First-principles data

With PET-MAD-S 1.6 (machine-learned potential), we obtain for AlLi7 (space group P-1) a cell volume V of 148.4 Å³ and a number of formula units Z of 1.
With r2SCAN, we obtain for Nb25Ba4O40 (space group P2/m) a conventional cell volume of 900.5 Å³ and a number of atoms in the cell of 69.
Calculations on Pt3RhIrLa (space group Imma) with r2SCAN yield a volume of the unit cell (24 atoms) of 436.5 Å³.
Calculations on V2HfB2 (space group I4/mmm) with r2SCAN yield a cell volume V (Z = 2) of 114.1 Å³ and a volume per atom of 11.41 Å³.
With r2SCAN, we obtain for RhTe2 (space group Pa-3) a unit-cell volume (12 atoms) of 274.6 Å³.
With PBEsol, we obtain for Ta3Zr8SbO26 (space group Pnc2) a unit cell volume (Z = 2) of 811.7 Å³.
Calculations on D03-ordered AlFe3 with OFR2 yield a volume of the conventional unit cell of 184.0 Å³ and a number of formula units Z of 4.
With r2SCAN, we obtain for CuZrSc (space group Fmmm) a unit-cell volume of 458.9 Å³ and a number of formula units Z of 8.
With optB88-vdW, we obtain for InAg9Sb2 (space group P-6m2) a unit-cell volume (12 atoms) of 243.4 Å³ and a volume per atom of 20.28 Å³.
Calculations on pyrochlore Sn2Sm2O7 with r2SCAN yield a unit cell volume (Z = 8) of 1166 Å³.
With HSE06, we obtain for AgPS (space group Pnma) a cell volume V (Z = 4) of 252.1 Å³.
Calculations on Ru5TaSc4 (space group P4/mmm) with r2SCAN yield a volume of the conventional unit cell (10 atoms) of 161.7 Å³.
Calculations on SnHSI (space group C2/m) with optB86b-vdW yield a unit-cell volume (Z = 4) of 400.5 Å³ and a volume per atom of 25.03 Å³.
With r2SCAN, we obtain for Sn3PbBa2O9 (space group P4/mmm) a unit cell volume (15 atoms) of 209.4 Å³.
Calculations on InBSb2 (space group R3m) with PBE yield a cell volume V (hexagonal axes, Z = 3) of 320.6 Å³.
Calculations on MgSn7O8 (space group R3m) with r2SCAN yield a unit cell volume (hexagonal axes, 48 atoms) of 954.6 Å³.
With r²SCAN-L, we obtain for Sn3Pb2O8 (space group C2/m) a unit-cell volume (26 atoms) of 409.0 Å³.
With PBEsol, we obtain for V3GeO8 (space group Immm) a volume of the conventional unit cell of 231.7 Å³ and a number of atoms in the cell of 24.
Calculations on C4N4O4Si (space group P21/c) with PET-MAD-S 1.6+D3(BJ) (machine-learned potential) yield a unit cell volume (52 atoms) of 723.1 Å³.
Calculations on wurtzite HgTe (space group P63mc) with optPBE-vdW yield a unit cell volume (4 atoms) of 150.0 Å³ and a volume per atom of 37.50 Å³.
With PBEsol, we obtain for PtRh2Mo (space group Pmm2) a volume of the unit cell of 56.91 Å³ and a number of atoms in the cell of 4.
Calculations on TcTa2 (space group I4/mmm) with r2SCAN yield a unit cell volume of 99.72 Å³, a number of formula units Z of 2 and a volume per atom of 16.62 Å³.
With r²SCAN+D3(BJ), we obtain for TiHf2SeS5 (space group P1) a volume of the conventional unit cell of 196.2 Å³, a number of atoms in the cell of 9 and a volume per atom of 21.79 Å³.
Calculations on Co4SnGe7 (space group P-43m) with r2SCAN yield a unit cell volume of 183.1 Å³ and a number of formula units Z of 1.